Simulation summary

Crystal	Space group	Functional	Remark	Result
tetragonal NiSr2O3Cl	P4/nmm, #129	HSE06	-	total magnetic moment 1.00 μB per formula unit
orthorhombic MgLaGe	Pnma, #62	r²SCAN	-	total spin moment 0.77 μB/formula unit
Mn3Fe2Ni5	P4/mmm	PBE	another spin order may be lower	magnetic moment 20.0 μB per formula unit
tetragonal Ga10Pt3Ru3	P-4n2, #118	r²SCAN	-	net magnetic moment 0.00 μB per formula unit
orthorhombic CrHfP	Pnma, #62	HSE12	other calculations of this phase find no net moment	net moment per formula unit 3.01 μB
tetragonal Ga2Ni5Sb	I4/mmm, #139	r²SCAN	-	net magnetic moment 0.43 μB/formula unit
monoclinic Zn8Ta7O28As	Cm, #8	r2SCANh	-	net magnetic moment 0.00 μB per formula unit
Fe3CoPt2Ni6	Pm	PBEsol	another spin order may be lower	net moment 13.78 μB/formula unit